Calculated properties

## ThZn4 (I4/mmm, #139), Mg dopant on a Zn site (4-fold site), 1 out of 20
hybrid DFT (HSE06) results
density of states within about 0.4 eV of the Fermi level: 0.433 states/eV per atom

## C4OZr8 (P-4m2, #115), neutral vacancy on the C sublattice (site 1 of 3), 26 atoms per supercell
hybrid DFT (HSE06) results
density of states within about 0.4 eV of the Fermi level: 0.395 states/eV per atom

## AsIrZr (P-43m, #215)
hybrid DFT (HSE06) results
density of states within about 0.4 eV of the Fermi level: 0.472 states/eV per atom

## CoFe2Ga (P4/mmm, #123), Si dopant on a Ga site, 1 out of 8
DFT (r2SCAN) results
density of states within about 0.4 eV of the Fermi level: 0.536 states/eV per atom
spin polarisation near the Fermi level: -33.17 %
net spin moment of the cell: 55.24 μB
largest spin moment on one atom: 2.800 μB

## Ca3Mo2O7 (I4/mmm, #139), in the unit cell of Ca3Mn2O7
DFT (r2SCAN) results
density of states within about 0.4 eV of the Fermi level: 0.331 states/eV per atom

## CuInY (P-62m, #189)
hybrid DFT (HSE06) results
density of states within about 0.4 eV of the Fermi level: 0.402 states/eV per atom

## CuPdV3 (Fmm2, #42)
r2SCAN+SOC results
density of states within about 0.4 eV of the Fermi level: 0.874 states/eV per atom

## GeSi6Sn5 (Cm, #8), neutral vacancy on the Si sublattice (site 4 of 6), 36 atoms per supercell
r2SCAN+rVV10 results
density of states within about 0.4 eV of the Fermi level: 0.177 states/eV per atom